Calculations on PdPtGaAl (100) (P21) with r2SCAN yield a work function of 4.6 eV.

With r2SCAN, we obtain for MgZn2S3 (Cmc21) a mh* (Fröhlich model) of 1.2 m_0 and a me* (Fröhlich model) of 0.23 m_0.